HSE predicts that FO2SeTl (space group P21/m, monoclinic) has a computed bandgap in the monolayer limit of 4.22 eV.